Calculated properties

According to r²SCAN, Th₃OsRhSb₃ (P3m1, no. 156) has a unit-cell volume of 221.2 Å³ and a number of atoms in the cell of 8. At the PBEsol level, ordered Si₀.₅Sn₀.₅ (P4̄m2, no. 115) shows a unit-cell volume of 213.8 Å³ and a number of atoms in the cell of 8. At the rVV10 level, Mo2ZrVSe8 (Pmm2) shows a unit-cell volume of 266.2 Å³ and a number of atoms in the cell of 12. At the r²SCAN+rVV10 level, RhNb₅Te₁₂ (C2/m, no. 12) shows a unit-cell volume of 980.3 Å³ and a number of formula units Z of 2. According to r²SCAN, AlIn₄NAs₃Sb (Cm, no. 8) has a unit-cell volume (Z = 2) of 500.7 Å³. According to r²SCAN, Cs3SI (Pnma) has a unit-cell volume (20 atoms) of 1099 Å³. At the r²SCAN+U+rVV10 level, Mo₂O₂BrCl₅ (P2₁, no. 4) shows a unit-cell volume of 459.8 Å³, a number of formula units Z of 2 and a volume per atom of 22.99 Å³. At the MACE-MPA-0 (machine-learned potential) level, TaTi₃ (I4/mmm, no. 139) (remark: doubtful: it relaxed to a cell whose proportions differ from the given one's by over 8%) shows a unit-cell volume of 139.4 Å³ and a number of atoms in the cell of 8. According to PBE, Al₃N₂As (Imm2, no. 44) has a unit-cell volume (Z = 2) of 164.8 Å³. At the r²SCAN level, CdIn2SiAs4 (I-42m) shows a unit-cell volume of 418.6 Å³ and a number of formula units Z of 2. According to PET-OMAD-S (machine-learned potential), Zn₆SSe₂Te₃ (P3m1, no. 156) has a unit-cell volume (Z = 1) of 295.6 Å³. At the r²SCAN level, MnFe6Al (Cmmm) shows a unit-cell volume of 765.4 Å³, a number of formula units Z of 8 and a volume per atom of 11.96 Å³. According to r²SCAN, Gd₆O(CO₃)₆(OH)₄ (P3, no. 143) has a unit-cell volume (39 atoms) of 409.9 Å³. At the LDA level, GaAlTeS (P3m1, no. 156) shows a unit-cell volume of 100.2 Å³ and a number of atoms in the cell of 4. According to PET-OMat-S+D3(BJ) (machine-learned potential), ordered Hf₀.₅Zr₀.₅O₂ (P2₁/c, no. 14) has a unit-cell volume (12 atoms) of 152.5 Å³. According to r²SCAN, YMgAu2Sn2 (P-4m2) has a unit-cell volume of 143.2 Å³ and a number of atoms in the cell of 6. At the r²SCAN+rVV10 level, SbGaAs₂ (R3m, no. 160) shows a unit-cell volume (hexagonal axes, 12 atoms) of 345.5 Å³. At the r²SCAN level, Sc2HfN (P63/mmc) shows a unit-cell volume (Z = 4) of 277.0 Å³. According to PBEsol, LaSnBi (Cmcm, no. 63) has a unit-cell volume of 360.5 Å³, a number of formula units Z of 4 and a volume per atom of 30.04 Å³. According to r²SCAN, InNa3Se2 (Pmmm) has a unit-cell volume (6 atoms) of 188.8 Å³. At the r²SCAN level, ZnLuGaSeTe₃ (P1, no. 1) shows a unit-cell volume of 227.1 Å³ and a number of atoms in the cell of 7. According to r²SCAN+D3(BJ), ordered Mg₀.₄Zn₀.₆Te (I4̄m2, no. 119) has a unit-cell volume of 601.1 Å³ and a number of atoms in the cell of 20. At the PET-OMAD-S (machine-learned potential) level, TaTiWC₃ (I4mm, no. 107) shows a unit-cell volume (12 atoms) of 124.6 Å³. According to r²SCAN+rVV10, MnOF (Pmmn, no. 59) has a unit-cell volume of 64.98 Å³ and a number of formula units Z of 2.